When PbBaO3 (phase not stated) is measured, the Debye temperature is 166 K (oxygen-deficient, n-type). When orthorhombic perovskite PbBaO3 is calculated with r²SCAN, the B/G is 2.90, the longitudinal sound velocity is 4.55 km s⁻¹, the shear wave velocity is 2.21 km s⁻¹, the mean sound velocity vm is 2.49 km s⁻¹, the θ_Debye is 295 K and the minimum phonon thermal conductivity is 0.79 W/(m·K).
When Ti2AgAu (space group P4mm) is calculated with r²SCAN (remark: metallic, and in good metals electrons carry most of the heat), the B/G is 2.28, the longitudinal sound velocity is 4.77 km s⁻¹, the shear wave velocity is 2.51 km s⁻¹, the mean sound velocity vm is 2.80 km s⁻¹, the θ_Debye is 326 K and the minimum phonon thermal conductivity is 0.83 W/(m·K).
When Ni6La12O25 (space group C222) is calculated with r2SCAN+U (remark: metallic, and in good metals electrons carry most of the heat), the B/G is 2.20, the longitudinal sound velocity is 5.80 km s⁻¹, the shear wave velocity is 3.09 km s⁻¹, the mean sound velocity vm is 3.45 km s⁻¹, the θ_Debye is 433 K and the minimum phonon thermal conductivity is 1.2 W/(m·K).
We ran r2SCAN+rVV10 on C2H2KN9 (space group P21/c) and found that its B/G is 2.95, its longitudinal sound velocity is 3.99 km s⁻¹, its shear wave velocity is 1.93 km s⁻¹, its mean sound velocity vm is 2.17 km s⁻¹, its θ_Debye is 286 K and its minimum phonon thermal conductivity is 0.86 W/(m·K).
We ran r²SCAN on In4AuIr2 (space group R-3m) (remark: metallic, and in good metals electrons carry most of the heat) and found that its B/G is 4.38, its longitudinal sound velocity is 3.37 km s⁻¹, its shear wave velocity is 1.41 km s⁻¹, its mean sound velocity vm is 1.60 km s⁻¹, its θ_Debye is 171 K and its minimum phonon thermal conductivity is 0.45 W/(m·K).
We ran r2SCAN+rVV10 on In2BiTe4 (space group P4/nnc) and found that its B/G is 1.36, its longitudinal sound velocity is 2.47 km s⁻¹, its shear wave velocity is 1.50 km s⁻¹, its mean sound velocity vm is 1.66 km s⁻¹, its θ_Debye is 150 K and its minimum phonon thermal conductivity is 0.28 W/(m·K).
When C5H6FN3O3 (space group P2_1/m) is calculated with r2SCAN+rVV10, the B/G is 2.51, the longitudinal sound velocity is 4.04 km s⁻¹, the shear wave velocity is 2.06 km s⁻¹, the mean sound velocity vm is 2.31 km s⁻¹, the θ_Debye is 328 K and the minimum phonon thermal conductivity is 1.0 W/(m·K).
We ran r²SCAN on Y3PN5 (space group I4/mcm) (remark: metallic, and in good metals electrons carry most of the heat) and found that its B/G is 2.06, its longitudinal sound velocity is 7.04 km s⁻¹, its shear wave velocity is 3.82 km s⁻¹, its mean sound velocity vm is 4.26 km s⁻¹, its θ_Debye is 552 K and its minimum phonon thermal conductivity is 1.5 W/(m·K).
When Al6GaZn (space group P4/mmm) is calculated with r²SCAN (remark: metallic, and in good metals electrons carry most of the heat), the B/G is 2.45, the longitudinal sound velocity is 5.86 km s⁻¹, the shear wave velocity is 3.01 km s⁻¹, the mean sound velocity vm is 3.37 km s⁻¹, the θ_Debye is 400 K and the minimum phonon thermal conductivity is 1.0 W/(m·K).
When NiPtO2 (space group R-3m) is calculated with r2SCAN+U (remark: metallic, and in good metals electrons carry most of the heat), the B/G is 2.37, the longitudinal sound velocity is 5.35 km s⁻¹, the shear wave velocity is 2.78 km s⁻¹, the mean sound velocity vm is 3.11 km s⁻¹, the θ_Debye is 419 K and the minimum phonon thermal conductivity is 1.2 W/(m·K).
When Mg2B2O5 (space group P-1) is calculated with r²SCAN, the B/G is 1.94, the longitudinal sound velocity is 8.62 km s⁻¹, the shear wave velocity is 4.77 km s⁻¹, the mean sound velocity vm is 5.31 km s⁻¹, the θ_Debye is 747 K and the minimum phonon thermal conductivity is 2.3 W/(m·K).
When Sc3Cu2Zn4 (space group C2/m) is calculated with r²SCAN (remark: metallic, and in good metals electrons carry most of the heat), the B/G is 1.89, the longitudinal sound velocity is 5.16 km s⁻¹, the shear wave velocity is 2.87 km s⁻¹, the mean sound velocity vm is 3.20 km s⁻¹, the θ_Debye is 375 K and the minimum phonon thermal conductivity is 0.94 W/(m·K).
When Sn2BiAgS4 (space group P2/m) is calculated with r²SCAN (remark: metallic, and in good metals electrons carry most of the heat), the B/G is 2.54, the longitudinal sound velocity is 4.00 km s⁻¹, the shear wave velocity is 2.03 km s⁻¹, the mean sound velocity vm is 2.28 km s⁻¹, the θ_Debye is 237 K and the minimum phonon thermal conductivity is 0.55 W/(m·K).
When WNb (space group P4/nmm) is calculated with r²SCAN (remark: metallic, and in good metals electrons carry most of the heat), the B/G is 2.77, the longitudinal sound velocity is 5.12 km s⁻¹, the shear wave velocity is 2.53 km s⁻¹, the mean sound velocity vm is 2.84 km s⁻¹, the θ_Debye is 330 K and the minimum phonon thermal conductivity is 0.86 W/(m·K).
We ran r²SCAN on Ga2Co5V (space group I4/mmm) (remark: metallic, and in good metals electrons carry most of the heat) and found that its B/G is 1.90, its longitudinal sound velocity is 5.87 km s⁻¹, its shear wave velocity is 3.26 km s⁻¹, its mean sound velocity vm is 3.63 km s⁻¹, its θ_Debye is 477 K and its minimum phonon thermal conductivity is 1.3 W/(m·K).
We ran r²SCAN on ScAuZn2 (space group F-43m) (remark: metallic, and in good metals electrons carry most of the heat) and found that its B/G is 4.22, its longitudinal sound velocity is 3.90 km s⁻¹, its shear wave velocity is 1.66 km s⁻¹, its mean sound velocity vm is 1.87 km s⁻¹, its θ_Debye is 219 K and its minimum phonon thermal conductivity is 0.62 W/(m·K).
When C6H4CsNO3 (space group P2_1/c) is calculated with r2SCAN+rVV10, the B/G is 3.02, the longitudinal sound velocity is 3.37 km s⁻¹, the shear wave velocity is 1.62 km s⁻¹, the mean sound velocity vm is 1.82 km s⁻¹, the θ_Debye is 236 K and the minimum phonon thermal conductivity is 0.70 W/(m·K).
We ran r2SCAN+U on NiSeO4 (space group Cmcm) and found that its B/G is 1.69, its longitudinal sound velocity is 5.59 km s⁻¹, its shear wave velocity is 3.22 km s⁻¹, its mean sound velocity vm is 3.57 km s⁻¹, its θ_Debye is 469 K and its minimum phonon thermal conductivity is 1.3 W/(m·K).
When Pt2Ni3La (space group Cmmm) is calculated with r²SCAN (remark: metallic, and in good metals electrons carry most of the heat), the B/G is 2.30, the longitudinal sound velocity is 4.65 km s⁻¹, the shear wave velocity is 2.44 km s⁻¹, the mean sound velocity vm is 2.73 km s⁻¹, the θ_Debye is 323 K and the minimum phonon thermal conductivity is 0.84 W/(m·K).
When Cu3Ni2Ti3 (space group P-62m) is calculated with r²SCAN (remark: metallic, and in good metals electrons carry most of the heat), the B/G is 2.57, the longitudinal sound velocity is 5.75 km s⁻¹, the shear wave velocity is 2.91 km s⁻¹, the mean sound velocity vm is 3.26 km s⁻¹, the θ_Debye is 409 K and the minimum phonon thermal conductivity is 1.1 W/(m·K).
We ran r²SCAN on ZnAgTa2 (space group Cmm2) (remark: metallic, and in good metals electrons carry most of the heat) and found that its B/G is 3.09, its longitudinal sound velocity is 4.02 km s⁻¹, its shear wave velocity is 1.91 km s⁻¹, its mean sound velocity vm is 2.15 km s⁻¹, its θ_Debye is 250 K and its minimum phonon thermal conductivity is 0.67 W/(m·K).
When Rh6Ga5Al (space group Immm) is calculated with r²SCAN (remark: metallic, and in good metals electrons carry most of the heat), the B/G is 2.79, the longitudinal sound velocity is 5.54 km s⁻¹, the shear wave velocity is 2.73 km s⁻¹, the mean sound velocity vm is 3.06 km s⁻¹, the θ_Debye is 384 K and the minimum phonon thermal conductivity is 1.1 W/(m·K).
When BaMg9Pt2 (space group I41/amd) is calculated with r²SCAN (remark: metallic, and in good metals electrons carry most of the heat), the B/G is 2.40, the longitudinal sound velocity is 4.03 km s⁻¹, the shear wave velocity is 2.08 km s⁻¹, the mean sound velocity vm is 2.33 km s⁻¹, the θ_Debye is 247 K and the minimum phonon thermal conductivity is 0.58 W/(m·K).
We ran r²SCAN on Ti6Sr2O11N2 (space group Cm) and found that its B/G is 2.19, its longitudinal sound velocity is 7.33 km s⁻¹, its shear wave velocity is 3.90 km s⁻¹, its mean sound velocity vm is 4.36 km s⁻¹, its θ_Debye is 560 K and its minimum phonon thermal conductivity is 1.6 W/(m·K).